[r²SCAN] Y7GeS5 (Cmcm): first-neighbor distance r(Y–S) = 2.70 Å, first-neighbor distance r(Y–Ge) = 2.88 Å
[r²SCAN] MgZnHfO4 (Imma), at 300 K: Λ_median of heat-carrying phonons = 120 nm, median group velocity of heat-carrying phonons = 3.2 km s⁻¹, κ-weighted median phonon relaxation time = 29 ps
[r²SCAN] La3Ni4Si4 (Immm): ω_p (E ∥ a) = 3.7 eV, plasma energy ħω_p in the b direction = 3.4 eV, plasma energy along the c axis = 2.8 eV
[GGA-PBEsol] Cu2SnS3 (Imm2): softest optical mode frequency at q = 0 (negative if unstable) = 65.20 cm-1
[r²SCAN] VFe4Ga (Cmmm): V 3d partial density of states at the Fermi level per eV per V atom = 0.84, Fe 3d partial density of states at the Fermi level per eV per Fe atom = 0.56, Ga 4s partial density of states at the Fermi level per eV per Ga atom = 0.044, Ga 4p partial density of states at the Fermi level per eV per Ga atom = 0.24
[HSE] CsAgHgSe2 (Cmme): theoretical minimum direct energy gap = 2.39 eV, theoretical band gap with SOC = 1.88 eV, theoretical minimum vertical band gap in the presence of SOC = 2.30 eV
[r²SCAN] Co5Ni4Pt (P1): formation energy per atom = -0.02 eV atom⁻¹
[r²SCAN] NbMnPd6 (P4/mmm), face: (1 1 2): γ_(112) for the most stable termination = 1.65 J m⁻², work function Φ of the (112) surface (lowest-energy termination) = 4.63 eV
[r2SCAN+rVV10] La3InSe6 (Cmc21): first-neighbor distance r(In–Se) = 2.56 Å, first-neighbor distance r(La–Se) = 2.93 Å
[HSE] F as an interstitial at the interface of TiSi(111) on Si(001), 1.12×10¹⁴ per cm² (remark: another sort of site lies lower; a nearly equal site gives another shift; an idealized interface; the same calculation in r2SCAN failed its lab check): E(impurity at interface) − E(impurity in bulk Si) = -1.91 eV, E(solute at interface) − E(solute in bulk TiSi) = -2.88 eV, partitioning energy (bulk TiSi minus bulk Si) = 0.97 eV, dopant-induced shift of the electron Schottky barrier = -0.07 eV
[r2SCAN with HSE06 band edges] Mg8B5N10I (Imma), boron-site vacancy, site 8h at 0 0.11 0.1: 0–0 transition energy for hole capture starting from charge state +1 = 2.08 eV, ΔE_b (classical, nonradiative hole capture, q = +1) = 0.00 eV
[r²SCAN] MnRuGe (P-62m): average volume of manganese atoms by Bader partitioning = 11.0 Å3, average volume of ruthenium atoms by Bader partitioning = 17.3 Å3, average volume of germanium atoms by Bader partitioning = 14.8 Å3
[r²SCAN] Yb5Pb3 (P63/mcm): average Bader charge of Yb = 1.27 e, average Bader charge of Pb = -2.11 e
[r²SCAN] MnNiSb2 (P-3m1): formation energy per atom = -0.21 eV atom⁻¹
[r²SCAN] SrZrSi (P21/m) (remark: the magnetic order is undecided): max. atomic moment = 0.14 μ_B, J_s = 0.01 T, magnitude of the spin polarisation P at the Fermi energy = 9 %
[r²SCAN] Ba4MnGa2S6F4 (Cmce), at 300 K: κ_lat = 1.7 W/(m·K), lattice thermal conductivity κ_l in the absence of isotopic disorder = 1.7 W/(m·K), phonon thermal conductivity κ_ph in grains of size 100 nm = 1.3 W/(m·K), lattice thermal diffusivity α_L = 0.97 mm²/s, constant-volume heat capacity = 1.76 MJ/(m³ K), heat-capacity-weighted anharmonic phonon linewidth as a percentage of frequency = 5.5
[r2SCAN+U] CaNiPd3O8 (R-3m): K/G = 1.83, longitudinal acoustic velocity = 5.34 km s⁻¹, shear wave velocity = 3.00 km s⁻¹, average acoustic velocity = 3.34 km s⁻¹, Debye temperature = 419 K, minimal lattice thermal conductivity (k_min) = 1.1 W/(m·K)
[r2SCAN and HSE06] Sr2CaIrO6 (I4/m) (remark: has imaginary modes): high-frequency dielectric constant = 4.84, refractive index = 2.20, n_max − n_min = 0.009, normal-incidence reflectivity from ε_∞ = 0.140, electronic polarizability volume = 18.4 Å³ per formula unit, highest polar longitudinal optical phonon frequency = 762 cm-1
[r²SCAN] alpha-Ga4GeO8: electron effective mass along [010] = 0.27 mₑ, electron mass 11° off the c-axis = 0.29 mₑ, electron mass in a direction 11° away from the perpendicular to the b–c plane = 0.32 mₑ
[r2SCAN+rVV10+SOC] ZrAuBr6 (P-1): density of states within about 0.2 eV of the Fermi energy = 0.562 states/eV per atom
[r²SCAN] Mn2Rh9Cu (P4/mmm): average Bader charge of Mn = 0.92 e, average Bader charge of Rh = -0.23 e, average Bader charge of Cu = 0.27 e
[r²SCAN] CeIrAl (Pnma): elastic constant C44 = 54.3 GPa, elastic constant C55 = 38.2 GPa, elastic constant C66 = 27.4 GPa
[r2SCAN+rVV10] δ-NbN (100)/tantalum disilicide (0001) junction: work of separation = 2.76 J m⁻², d_min (film–substrate) = 2.31 Å, contact potential difference = -1.29 eV
[rVV10] Ti2SiN (R-3m): atomic volume = 12.8 A^3/atom
[r²SCAN] Eu2PdH4 (Pnma): effective DOS N_v (T = 300 K) = 2.3e+20 cm^-3, valence-band separation E_v1 − E_v2 within the VBM spin channel = 0.00 eV, splitting between the highest spin-up and highest spin-down valence states = 1.23 eV
[r²SCAN] Rh5Pt6In (Cmmm): average volume of rhodium atoms by Bader partitioning = 13.9 Å3, average volume of platinum atoms by Bader partitioning = 16.3 Å3, average volume of indium atoms by Bader partitioning = 12.8 Å3
[r²SCAN] LaSeS (P21/c): electron density-of-states effective mass = 0.43 mₑ, 300 K effective density of conduction-band states N_C = 7.1e+18 cm^-3, energy difference between the first and second conduction bands = 1.03 eV, hole effective mass m_h* = 0.22 mₑ, m_h* (DOS) = 1.8 mₑ, effective DOS N_v (T = 300 K) = 5.9e+19 cm^-3
[r2SCAN+rVV10] HfGeTe (P4/nmm): square root of the per-axis mean-square displacement (MSD) of Hf at 298 K = 0.065 Å, square root of the per-axis mean-square displacement (MSD) of Ge at 298 K = 0.074 Å, square root of the per-axis mean-square displacement (MSD) of Te at 298 K = 0.068 Å
[HSE] PbCd5S6 (R3): softest optical mode frequency at q = 0 (negative if unstable) = 37.74 cm-1
[r2SCANh] Zn2Ge2AsP3 (C2): theoretical energy gap = 1.84 eV
[r2SCAN+rVV10 with HSE06 band edges] sulvanite-type Cu3TaTe4, dysprosium incorporated on the copper sublattice: 0–0 transition energy for hole capture starting from charge state 0 = 1.19 eV, Franck–Condon relaxation energy on hole trapping by the 0 charge state = 0.06 eV, luminescence peak if a centre of charge 0 captures a hole radiatively = 1.13 eV, FWHM at room temperature of the luminescence from hole capture by a centre of charge 0 = 0.13 eV
[r2SCAN+U] MgCoSi2O6 orthopyroxene: m_e* along a = 24 mₑ